## Pd6S (palladium sulfide) (No. 163), (0001)-oriented surface
DFT (r2SCAN) results
remark: on (0001), next to Pd
activation barrier Ea for H2O(ads) dissociation calculated with the r2SCAN functional: 1.19 eV
activation barrier Ea for dissociative adsorption of H2O(g) calculated with the r2SCAN functional: 0.74 eV
adsorption energy ΔE_ads of H2O dissociated into neighboring fragments, calculated with r2SCAN: -0.02 eV
transition-state energy ETS for dissociative adsorption of H2O (r²SCAN): 0.742 eV